Calculated properties

According to HSE06, Ba2AgPd3Zn4 (C222) has a unit cell volume of 445.0 Å³, a number of atoms in the cell of 20 and a volume per atom of 22.25 Å³.

According to r2SCAN, elpasolite Rb2NaScF6 has a unit-cell volume of 629.2 Å³, a number of formula units Z of 4 and a volume per atom of 15.73 Å³.